First-principles data

Task: estimate the HSE06 + spin-orbit coupling result for holes in K2La2Ti3O10 [I4/mmm].
Answer: Seebeck coefficient at 600 K and a carrier concentration of 1e+18 cm⁻³ 804 uV/K, Seebeck coefficient at 600 K and a carrier concentration of 1e+19 cm⁻³ 606 uV/K, Seebeck coefficient at 600 K and a carrier concentration of 1e+20 cm⁻³ 407 uV/K and Seebeck coefficient at 600 K and a carrier concentration of 1e+21 cm⁻³ 210 uV/K

Task: estimate the HSE06 + spin-orbit coupling result for holes in indium oxybromide (InOBr) [Pmmn, orthorhombic].
Answer: Seebeck coefficient at 600 K and a carrier concentration of 1e+18 cm⁻³ 704 uV/K, Seebeck coefficient at 600 K and a carrier concentration of 1e+19 cm⁻³ 506 uV/K, Seebeck coefficient at 600 K and a carrier concentration of 1e+20 cm⁻³ 313 uV/K and Seebeck coefficient at 600 K and a carrier concentration of 1e+21 cm⁻³ 150 uV/K